* rhombohedral RhIr(BO₃)₂ in #148: DFT-r2SCAN gap slope with pressure 20.3 meV/GPa, calculated gap slope with log volume -4.54 eV, calculated least direct gap slope with log volume -4.64 eV, hydrostatic bulk modulus 223 GPa